Computed values

| Compound | Space group | Functional | Result |
|---|---|---|---|
| Ra2MnPuO6 | Fmmm, orthorhombic | hybrid DFT (HSE06) | sizes of the largest moments within atomic spheres (Mn) 3.31 μB; sizes of the largest moments within atomic spheres (Pu) 2.81 μB; sizes of the largest moments within atomic spheres (O) 0.13 μB |
| Rb3Cd2MnF9 | P-3m1, trigonal | hybrid DFT (HSE06) | sizes of the largest moments within atomic spheres (Mn) 4.26 μB |
| AgTi3Te6 | R-3 | hybrid DFT (HSE06) | sizes of the largest moments within atomic spheres (Ti) 0.77 μB |
| BaYFe4O7 | C2, monoclinic | hybrid DFT (HSE06) | sizes of the largest moments within atomic spheres (Fe) 3.59 μB; sizes of the largest moments within atomic spheres (O) 0.21 μB |
| Li3Fe(CO3)(PO4) | P2_1/m, monoclinic | hybrid DFT (HSE06) | sizes of the largest moments within atomic spheres (Fe) 3.42 μB |
| NiTa4Te4 | Pbam, orthorhombic | hybrid DFT (HSE06) | sizes of the largest moments within atomic spheres (Ni) 0.49 μB; sizes of the largest moments within atomic spheres (Ta) 0.15 μB |
| NaCoAsO4 | R-3 | hybrid DFT (HSE06) | sizes of the largest moments within atomic spheres (Co) 2.63 μB |
| KZnTiSe3 | P2_1/m, monoclinic | hybrid DFT (HSE06) | sizes of the largest moments within atomic spheres (Ti) 0.84 μB |
| CuMn2(PO4)2 | P-1 | hybrid DFT (HSE06) | sizes of the largest moments within atomic spheres (Mn) 4.21 μB; sizes of the largest moments within atomic spheres (Cu) 0.75 μB |
| ZnMnBr4 | R-3m | hybrid DFT (HSE06) | sizes of the largest moments within atomic spheres (Mn) 4.54 μB |
| Cs2BaMnBr6 | Fm-3m | hybrid DFT (HSE06) | sizes of the largest moments within atomic spheres (Mn) 4.54 μB |
| Rb3KMn2Cl8 | P-3m1 | hybrid DFT (HSE06) | sizes of the largest moments within atomic spheres (Mn) 4.28 μB |
| V4Mo2O13 | P1, triclinic | hybrid DFT (HSE06) | sizes of the largest moments within atomic spheres (V) 1.42 μB; sizes of the largest moments within atomic spheres (O) 0.10 μB |
| CsRbBiF6 | P-31c, trigonal | hybrid DFT (HSE06) | sizes of the largest moments within atomic spheres (Bi) 0.15 μB; sizes of the largest moments within atomic spheres (F) 0.12 μB |
| CaMn3Cl8 | R-3m, rhombohedral | hybrid DFT (HSE06) | sizes of the largest moments within atomic spheres (Mn) 4.51 μB |